Simulation summary

According to r2SCAN meta-GGA, ZnGaON (010) (No. 26) has a surface IP of 4.8 eV.
According to HSE06 hybrid DFT, wolframite-type InVO₄ (001) (O termination above O and InV, from the bulk band edges) has a surface IP of 7.7 eV.